{"formula": "rhombohedral InGaMgO4", "sg": "R3m", "xc": "PET-OMat-S (machine-learned potential)", "volume of the conventional unit cell (hexagonal axes, 21 atoms) [Å³]": 254.0}